DFT results

| Formula | Symmetry | Theory | Net moment per formula unit [μB] |
|---|---|---|---|
| BaAu2In | Pnma | r2SCAN meta-GGA | 0.00 |